First-principles data

r²SCAN run on CaB₁₂H₁₂ (#15) finished: highest polar longitudinal frequency = 2650 cm-1
r²SCAN+U and PBEsol+U run on Fe₂O(PO₄) (#15) finished: highest polar longitudinal frequency = 1095 cm-1
r²SCAN and r²SCAN+rVV10 run on beta-InSe (#194) finished: highest polar longitudinal frequency = 212 cm-1
r²SCAN and r²SCAN+rVV10 run on BiCu₂InSe₄ (#121) finished: highest polar longitudinal frequency = 213 cm-1
r²SCAN and r²SCAN+rVV10 run on BaBi₂O₄ (#166) finished: highest polar longitudinal frequency = 691 cm-1
r²SCAN+U and HSE06 run on FeS₂O₆ (#2) finished: highest polar longitudinal frequency = 1282 cm-1
r²SCAN run on cotunnite HfO2 (Pnma) finished: highest polar longitudinal frequency = 706 cm-1
r²SCAN run on Sr3GeO5 (P4/ncc) finished: highest polar longitudinal frequency = 805 cm-1
r²SCAN run on zircon ThGeO₄ finished: highest polar longitudinal frequency = 832 cm-1
r²SCAN+U and HSE06 run on gadolinite-(Y) (Y₂Be₂FeSi₂O₁₀) finished: highest polar longitudinal frequency = 1106 cm-1
r²SCAN run on KAl₃(SO₄)₂(OH)₆ (#166) finished: highest polar longitudinal frequency = 3677 cm-1
r²SCAN run on Ag₅BiF₈ (#119) (remark: has imaginary modes) finished: highest polar longitudinal frequency = 339 cm-1
r²SCAN run on Y(CN₂)F (#11) finished: highest polar longitudinal frequency = 2248 cm-1
r²SCAN run on Al₂GeO₄ (#40) finished: highest polar longitudinal frequency = 1088 cm-1
r²SCAN run on Ba3(BO3)As (P63/mmc) finished: highest polar longitudinal frequency = 1240 cm-1
r²SCAN and r²SCAN+rVV10 run on Y₂SnTe₄ (#12) finished: highest polar longitudinal frequency = 196 cm-1
r²SCAN run on ZrTiO₄ (#88) finished: highest polar longitudinal frequency = 839 cm-1
r²SCAN run on La₂AlN₃ (#15) finished: highest polar longitudinal frequency = 888 cm-1
r²SCAN run on Nd2Sn2O7 (Fd-3m) finished: highest polar longitudinal frequency = 667 cm-1
r²SCAN run on Ba2YBiO6 (R-3) finished: highest polar longitudinal frequency = 652 cm-1